DFT results

formula & space group & functional & result \\
\hline
BeZnS$_2$ & Pmn2$_1$, No. 31 & DFT (r2SCAN) & unit cell volume (8 atoms) 134.8 Å³ \\
nickel monoxide & P4$_2$/mmc, No. 131 & DFT (PBE) & unit cell volume 40.11 Å³; number of formula units Z 2; volume per atom 10.03 Å³ \\